DFT results

r²SCAN run on Ca3Pd7Zn2 [R-3m] finished: intrinsic resistivity at 300 K = 17.0 uOhm cm
r²SCAN run on Ta3NbCN3 [Pm, monoclinic] finished: intrinsic resistivity at 300 K = 25.0 uOhm cm
r²SCAN run on Zr4TiGa [P4/mmm, tetragonal] finished: intrinsic resistivity at 300 K = 70.0 uOhm cm
GGA-PBEsol run on Co4Pd3 [I4/mmm, tetragonal] finished: intrinsic resistivity at 300 K = 3.6 uOhm cm
GGA-PBEsol run on Hf5O2 [C2/c, monoclinic] finished: intrinsic resistivity at 300 K = 69.7 uOhm cm
GGA-PBEsol run on Ti4AuAsC2 [P-6m2] finished: intrinsic resistivity at 300 K = 63.0 uOhm cm
r²SCAN run on Mo3NiB3 [Cmcm, orthorhombic] finished: intrinsic resistivity at 300 K = 24.0 uOhm cm
PBEsol with spin–orbit coupling run on Sc2Ni2Sn [P4/mbm, tetragonal] finished: intrinsic resistivity at 300 K = 27.0 uOhm cm
PBEsol with spin–orbit coupling run on lanthanum tritelluride (LaTe3) [Cmcm, orthorhombic] finished: intrinsic resistivity at 300 K = 29.0 uOhm cm
r²SCAN run on ThSi2-type barium digermanide finished: intrinsic resistivity at 300 K = 114.3 uOhm cm
r²SCAN run on Ho3Cu4Sn4 [C2/m, monoclinic] finished: intrinsic resistivity at 300 K = 22.3 uOhm cm
r²SCAN run on MgTi4GeN4 [P6_3/mmc, hexagonal] finished: intrinsic resistivity at 300 K = 211.2 uOhm cm